Simulation summary

Li2DySbS4 (#10) was studied in r2SCAN, where its volume of the unit cell (8 atoms) equals 163.4 Å³.
Within r2SCAN+D4, BiAsBr5Cl (P-1) is found to have a cell volume V of 541.0 Å³, a number of atoms in the cell of 16 and a volume per atom of 33.81 Å³.
tetragonal pentaerythritol (C5H12O4) was studied in SevenNet-l3i5+D3(BJ) (machine-learned potential), where its unit cell volume (42 atoms) equals 301.4 Å³.
ZnHg3Se2Te2 (Cmm2) was studied in PBEsol, where its cell volume V equals 477.4 Å³ and its number of atoms in the cell equals 16.
BaHf2W2S6 (#123) was studied in PBEsol, where its unit cell volume (11 atoms) equals 215.7 Å³.
Within r2SCAN+rVV10, In2TeS5 (P3m1) is found to have a volume of the unit cell of 194.9 Å³ and a number of formula units Z of 1.
Within PET-MAD-S 1.6+D3(BJ) (machine-learned potential), ordered AlTe0.25Se0.25S0.5 (#156) is found to have a unit cell volume (8 atoms) of 198.4 Å³ and a volume per atom of 24.80 Å³.
Within PET-OMat-S (machine-learned potential), LiAlI4 (#82) is found to have a conventional cell volume of 539.0 Å³ and a number of atoms in the cell of 12.
Within HSE06, SrPtH2 (#166) is found to have a volume of the unit cell (hexagonal axes) of 203.6 Å³ and a number of atoms in the cell of 12.
Within r2SCAN, ZnPtTeO6 (#163) is found to have a unit cell volume (Z = 2) of 203.2 Å³.
HoWC2 (Pnma) was studied in PBE, where its cell volume V (16 atoms) equals 206.9 Å³.
Within PET-OMat-S (machine-learned potential), HfMn2P2 (#139) is found to have a cell volume V (Z = 2) of 131.1 Å³ and a volume per atom of 13.11 Å³.